DFT results

Cd2HgSeTe2 (I-4m2) was studied in DFT-r2SCAN, where its conventional cell volume equals 398.2 Å³ and its number of atoms in the cell equals 12.
InCl3 (indium(III) chloride) (No. 12) was studied in HSE06+D3, where its unit cell volume equals 442.8 Å³, its number of formula units Z equals 4 and its volume per atom equals 27.67 Å³.